DFT results

NbRhP [Pnma, #62], (100) surface plane, Nb-terminated, with Rh beneath
functional: r2SCAN
half the trace of the surface stress tensor (tensile positive): -1.4 N/m

SrRuIn₄ [Pmma, #51]
functional: r2SCAN
bulk elastic modulus: 61 GPa

NaCl-type mercuric telluride
functional: r²SCAN+rVV10
total DOS at the Fermi energy calculated with SOC: 0.56 per eV per atom

V₁₂ZnSn₃ [Pmmm, #47]
functional: r2SCAN
(ρλ)_max (worst transport axis): 68.0 ×10⁻¹⁶ Ω m²

SrIn₂Ga₂ [I4/mmm, #139]
functional: r2SCAN
unscreened Drude plasma energy: 4.49 eV
minimum Drude plasma frequency over polarization directions: 3.04 eV
lowest-energy plasmon: 11.88 eV
solar absorptance of an opaque sample: 37 %
T_vis of a 10 nm film: 14 %
spectral width of the hyperbolic regime: 0.11 eV

defect chalcopyrite zinc gallium selenide [I4̄, #82], 300 K
functional: r2SCAN
upper cut-off frequency enclosing 50% of the integrated spectral thermal conductivity κ(ω) for 100 nm grains: 51 cm^-1
upper cut-off frequency enclosing 90% of the integrated spectral thermal conductivity κ(ω) for 100 nm grains: 91 cm^-1

Zr₃Co₈Ga [P3m1, #156]
functional: r2SCAN
mean atomic volume: 13.5 A^3/atom

Sr₆YRh(BO₃)₆ [R3̄, #148], CB electrons
functional: HSE06 + spin-orbit coupling
remark: The electrons are so heavy that they may hop rather than move in bands, which the calculation assumes
Seebeck coefficient S at T = 900 K and doping concentration 1e+18 cm⁻³: -787 μV/K
Seebeck coefficient S at T = 900 K and doping concentration 1e+19 cm⁻³: -588 μV/K
Seebeck coefficient S at T = 900 K and doping concentration 1e+20 cm⁻³: -389 μV/K
Seebeck coefficient S at T = 900 K and doping concentration 1e+21 cm⁻³: -184 μV/K

Mg₃Cd₂HgTe₆ [Cm, #8]
functional: PET-MAD-S 1.6 (machine-learned potential)
formation energy from the elements: -0.77 eV atom⁻¹

Y3NiGe3 [C2/m]
functional: r2SCAN
abs. cross section per particle volume (small sphere in water, 400–700 nm): 14 μm²/μm³
abs. cross section per particle volume (small sphere in water, 700–1350 nm): 7.2 μm²/μm³

CuGe2As3 [Imm2]
functional: r2SCAN
Cu-3d N(EF) per eV per Cu atom: 0.065
Ge-4s N(EF) per eV per Ge atom: 0.024
Ge-4p N(EF) per eV per Ge atom: 0.025
As-4s N(EF) per eV per As atom: 0.011
As-4p N(EF) per eV per As atom: 0.094

MgCd₂ZnSe₄ [Pm, #6], P = 0.5 GPa
functional: r2SCAN
min. optical phonon freq. at Γ (imag. as negative): 33.20 cm^-1
average high-frequency dielectric constant: 5.718
isotropically averaged refractive index n(λ → ∞): 2.391

AlBNP [Pmc2₁, #26], (001)-plane biaxial strain: +3%, cell clamped out of plane
functional: r2SCAN
nearest-neighbor distance averaged over all atoms: 1.806 Å
smallest first-neighbour distance of phosphorus: 2.078 Å
distance from P to its farthest first-shell neighbor: 2.078 Å

Mg₅PbSSe₅ [R3, #146]
functional: PET-MAD-S 1.6 (machine-learned potential)
VRH shear modulus G: 12.76 GPa
Hill Young's modulus EH: 34.81 GPa
elastic modulus C11: 62.14 GPa
elastic modulus C12: 41.32 GPa
elastic modulus C13: 31.80 GPa
elastic modulus C33: 54.56 GPa

VW₃ [Fm3̄m, #225], (111) surface plane, W-terminated, with W and W beneath and, on the other side, V-terminated, with W beneath
functional: r2SCAN
avg. surface energy γs: 3.77 J m⁻²
average tensile surface stress (τ11 + τ22)/2: 0.7 N/m

SrZrO3/SrZr0.75Sn0.25O3 on LaLuO3(001)
functional: a dielectric-dependent hybrid + spin-orbit coupling
remark: this method failed a lab check: barrier for electrons
band offset CBM(SrZr₀.₇₅Sn₀.₂₅O₃) − CBM(SrZrO₃): 0.140 eV

Pd₄Ga [Fdd2, #43]
functional: r2SCAN
avg. Bader charge (Pd): -0.18 e
avg. Bader charge (Ga): 0.71 e

pseudocubic Si3P4 [P-43m], Al on Si's site, in the growth that favours it most
functional: r²SCAN with HSE06 band edges
formation energy (EF = Eg/2): 0.92 eV

MnRu3 [P63/mmc]
functional: r2SCAN
unscreened Drude plasma energy: 5.43 eV
minimum Drude plasma frequency over polarization directions: 5.27 eV
lowest-energy plasmon: 10.25 eV
solar absorptance of an opaque sample: 32 %
T_vis of a 10 nm film: 7 %
spectral width of the hyperbolic regime: 0.00 eV

C9H13NO2S [P21]
functional: r²SCAN+rVV10
elastic constant C11: 17.6 GPa
elastic constant C12: 12.0 GPa
elastic constant C13: 8.3 GPa
elastic constant C22: 19.9 GPa
elastic constant C23: 5.3 GPa
elastic constant C33: 28.7 GPa

MgZn2-type ThTc₂
functional: r2SCAN
maximum phonon frequency: 256 cm^-1
average phonon wavenumber: 129 cm^-1
Debye temperature from the first moment of the phonon density of states: 247 K
maximum phonon gap: 0 cm^-1
zero-point energy: 23.9 meV/atom
specific heat at constant volume at 298 K: 0.169 kJ/(kg K)

Sr2YLuAg2Se6 [Cm]
functional: PBEsol
bulk elastic modulus: 56 GPa

Li2CeMoO4 [I-4m2]
functional: r²SCAN+U
remark: One compound that might be among its lowest competing phases, LiCe9Mo16O35 (space group C2/m, with 61 atoms in its primitive cell), went uncalculated, so the energy above the hull may be too low
hull distance: 140 meV/atom

Ga0.4375Al0.5625P/AlP0.875As0.125 heterostructure on AlP0.875As0.125(001)
functional: HSE06 + spin-orbit coupling
band offset CBM(AlAs₀.₁₂₅P₀.₈₇₅) − CBM(Al₀.₅₆₂₅Ga₀.₄₃₇₅P): -0.189 eV
band offset VBM(Al₀.₅₆₂₅Ga₀.₄₃₇₅P) − VBM(AlAs₀.₁₂₅P₀.₈₇₅): 0.197 eV
theoretical bandgap of Ga0.4375Al0.5625P: 2.161 eV
theoretical bandgap of AlP0.875As0.125: 2.169 eV

Ru₂Rh₃Pt₄ [C2/m, #12]
functional: r2SCAN
reflectance at 450 nm: 75 %
reflectance at 550 nm: 79 %
reflectance at 633 nm: 79 %
reflectance at 650 nm: 79 %

La₆CoRh₂Ir [R3, #146]
functional: r2SCAN
real relative permittivity (n² − k²) at 633 nm: 1.4
ε″(633 nm): 19

RbK2ReO4 [I-4], -0.8% biaxial strain in the (001) plane
functional: LC-ωPBE
mean atomic volume: 19.5 A^3/atom

Cs₂Sn₂S₃ [C2/c, #15]
functional: r²SCAN+rVV10
magnetization M: 0.00 μB per atom

P-62m CaAgP(10-10) on F-43m GaAs(111)B
functional: r²SCAN+rVV10 with HSE06 band edges
band offset VBM(CaAgP) − VBM(GaAs): 0.390 eV
band offset CBM(CaAgP) − CBM(GaAs): -0.774 eV

Sr₂TeF₂ [I4/mmm, #139]
functional: r2SCAN
mean atomic volume: 22.8 A^3/atom

CeCu₂P₂ [P3̄m1, #164]
functional: HSE06
theoretical VBM–CBM gap: 0.93 eV

orthorhombic Ag₂GeO₃(011) on a tetragonal SnO₂(100) substrate
functional: r²SCAN+rVV10
separation work: 1.32 J m⁻²
shortest film–substrate distance: 1.94 Å
interface dipole barrier: -1.30 eV